In-Pb compound In₃Pb (space group Pm3̄m) / BEEF-vdW / cell volume 120.3 Å³ / number of atoms in the cell 4
LiFeZr₂O₆ (lithium iron zirconium oxide) (space group R3) / DFT (PBEsol) / cell volume V (hexagonal axes) 341.0 Å³ / number of atoms in the cell 30
ZnSe (space group P4/nmm) / PET-OMat-S+D3(BJ) (machine-learned potential) / conventional cell volume (Z = 2) 85.46 Å³
Th₂Ru₃Os₂B₄ (thorium ruthenium osmium boride) (space group Fmmm) / DFT (r2SCAN) / unit cell volume (44 atoms) 627.0 Å³ / volume per atom 14.25 Å³
rocksalt SrTe (space group Fm3̄m) / PBE+D3 / unit cell volume (8 atoms) 289.8 Å³ / volume per atom 36.22 Å³
Zr₂SnPtSe₄Te₄ (space group Cm) / HSE06+D3(BJ) / unit cell volume (Z = 2) 612.1 Å³
K2MgSnS4 (space group I-42m) / DFT (PBEsol) / unit cell volume (Z = 2) 388.6 Å³
full-Heusler Sr₂AuBi / DFT (PBE) / unit cell volume 514.9 Å³ / number of atoms in the cell 16
Co₂Ga₅Ge (cobalt gallium germanide) (space group Pnnm) / DFT (r2SCAN) / cell volume 247.0 Å³ / number of formula units Z 2
HfNiGe₂ (hafnium nickel germanide) (space group Pmmn) / DFT (PBE) / cell volume 127.6 Å³ / number of atoms in the cell 8 / volume per atom 15.95 Å³
Ba2MgZnAl (space group Cm) / hybrid DFT (HSE06) / conventional cell volume (10 atoms) 331.2 Å³
Pt₃₁GeS₃₂ (space group Imm2) / r2SCANh / volume of the conventional unit cell (128 atoms) 2385 Å³
NaRbBi₂Se₄ (sodium rubidium bismuth selenide) (space group C2) / SevenNet-0 (machine-learned potential) / volume of the unit cell 536.4 Å³ / number of atoms in the cell 16 / volume per atom 33.52 Å³
Cu₂ReCl₆ (copper rhenium chloride) (space group P2₁/c) / r2SCAN+rVV10 / unit cell volume (18 atoms) 383.6 Å³ / volume per atom 21.31 Å³
K₆Os₃Nb₃O₁₂(BO₃)₄ (space group C2/m) / DFT (r2SCAN) / unit cell volume 1022 Å³ / number of formula units Z 2
Cd4HgSe5 (space group I4/mmm) / DFT (r2SCAN) / cell volume (20 atoms) 464.4 Å³